Pd₃Cu₂Sn (space group Cmmm); DFT (r2SCAN); closest Pd–Cu contact distance: 2.64 Å; closest Pd–Sn contact distance: 2.65 Å
MnPd3Cu3 (space group P63/m); DFT (r2SCAN); closest Mn–Pd contact distance: 2.57 Å; closest Pd–Cu contact distance: 2.57 Å
Cs₂Ba₂PuO₆ (space group C2/m); DFT (r2SCAN); closest Pu–O contact distance: 2.09 Å; closest Ba–O contact distance: 2.65 Å; closest Cs–O contact distance: 3.01 Å
Cs₂TlTaO₄ (space group Imm2); DFT (r2SCAN); closest Ta–O contact distance: 1.84 Å; closest Tl–O contact distance: 2.39 Å; closest Cs–O contact distance: 2.92 Å
Tl₂PbCuCl₆ (space group I4mm); r²SCAN+rVV10; closest Cu–Cl contact distance: 2.37 Å; closest Pb–Cl contact distance: 2.71 Å; closest Tl–Cl contact distance: 3.43 Å
AgAuBr₄ (space group C2/c); r²SCAN+rVV10; closest Au–Br contact distance: 2.46 Å; closest Ag–Br contact distance: 2.70 Å
Sc₃Zr₂NbN₆ (space group C2/m); DFT (r2SCAN); closest Sc–N contact distance: 2.24 Å; closest Nb–N contact distance: 2.25 Å; closest Zr–N contact distance: 2.25 Å
BaRh₄Se₈ (space group C2/m); DFT (r2SCAN); closest Rh–Se contact distance: 2.42 Å; closest Ba–Se contact distance: 3.26 Å
C₇H₆BrCl (space group Pna2₁); r²SCAN+rVV10; closest C–H contact distance: 1.08 Å; smallest carbon–carbon separation d_min: 1.39 Å; closest C–Cl contact distance: 1.84 Å; closest C–Br contact distance: 1.90 Å
CaIrP (space group P2₁3); DFT (r2SCAN); closest Ir–P contact distance: 2.25 Å; closest Ca–P contact distance: 3.00 Å
MgZrNi₄ (space group F4̄3m); DFT (r2SCAN); smallest nickel–nickel separation d_min: 2.39 Å; closest Mg–Ni contact distance: 2.82 Å; closest Zr–Ni contact distance: 2.82 Å
LiHgBi (space group F4̄3m); r²SCAN+rVV10; closest Hg–Bi contact distance: 2.93 Å; closest Li–Hg contact distance: 2.93 Å
Mn5Co (space group C2/m); DFT (r2SCAN); closest Mn–Co contact distance: 2.56 Å; smallest manganese–manganese separation d_min: 2.60 Å
Ba6AgP (space group P-31c); DFT (r2SCAN); closest Ba–P contact distance: 3.18 Å; closest Ba–Ag contact distance: 3.40 Å
Rb₂La₂CeS₆ (space group C2/m); r²SCAN+rVV10; closest Ce–S contact distance: 2.73 Å; closest La–S contact distance: 2.88 Å; closest Rb–S contact distance: 3.36 Å
CaY₂Au₄In (space group R3̄m); DFT (r2SCAN); closest Y–Au contact distance: 2.98 Å; closest Ca–Au contact distance: 3.01 Å; closest Au–In contact distance: 3.08 Å
Pt₂Ge (space group P4/nmm); DFT (r2SCAN); closest Pt–Ge contact distance: 2.37 Å
Ti4VMn5 (space group P4/mmm); DFT (r2SCAN); closest V–Mn contact distance: 2.56 Å; closest Ti–Mn contact distance: 2.58 Å
Ti₄CAs₂P (space group P3̄m1); DFT (r2SCAN); closest Ti–C contact distance: 2.24 Å; closest Ti–P contact distance: 2.41 Å; closest Ti–As contact distance: 2.58 Å
Ba₂Zn₃Ga₄Sn (space group P4̄m2); DFT (r2SCAN); closest Zn–Ga contact distance: 2.61 Å; closest Ga–Sn contact distance: 2.78 Å; closest Ba–Ga contact distance: 3.44 Å
K₂BaSbH (space group P4/mmm); r²SCAN+rVV10; closest K–H contact distance: 2.60 Å; closest Ba–H contact distance: 2.84 Å; closest Ba–Sb contact distance: 3.67 Å
PuHCl5 (space group C2/c); r²SCAN+rVV10; closest H–Cl contact distance: 1.56 Å; closest Pu–Cl contact distance: 2.49 Å
NaFe2F6 (space group P42nm); r²SCAN+U; closest Fe–F contact distance: 1.93 Å; closest Na–F contact distance: 2.18 Å
RbCuFe(PO₄)₂ (space group P2₁/c); r²SCAN+U; closest P–O contact distance: 1.52 Å; closest Cu–O contact distance: 1.92 Å; closest Fe–O contact distance: 1.95 Å; closest Rb–O contact distance: 2.90 Å
Er₂Co₂Al (space group Immm); DFT (r2SCAN); smallest cobalt–cobalt separation d_min: 2.27 Å; closest Co–Al contact distance: 2.54 Å; closest Er–Co contact distance: 2.88 Å
Sr4GaRuO8 (space group Cmmm); DFT (r2SCAN); closest Ru–O contact distance: 1.93 Å; closest Ga–O contact distance: 1.96 Å; closest Sr–O contact distance: 2.45 Å
ordered Hg₀.₅Cd₀.₅Te (space group R3m); r²SCAN+rVV10; closest Cd–Te contact distance: 2.82 Å; closest Hg–Te contact distance: 2.83 Å
NbBS (space group R-3m); r²SCAN+rVV10; smallest boron–boron separation d_min: 1.85 Å; closest Nb–B contact distance: 2.43 Å; closest Nb–S contact distance: 2.47 Å
Sr₆Ag₅Au (space group Cmmm); DFT (r2SCAN); closest Sr–Ag contact distance: 3.32 Å; closest Sr–Au contact distance: 3.32 Å
La₂SnS₅ (space group Pbam); DFT (r2SCAN); closest Sn–S contact distance: 2.55 Å; closest La–S contact distance: 2.84 Å
Nb₈Pd (space group I4/mmm); DFT (r2SCAN); smallest niobium–niobium separation d_min: 2.83 Å; closest Nb–Pd contact distance: 2.84 Å
CsBiGeS₄ (space group P2₁/c); r²SCAN+rVV10; closest Ge–S contact distance: 2.20 Å; closest Bi–S contact distance: 2.74 Å; closest Cs–S contact distance: 3.45 Å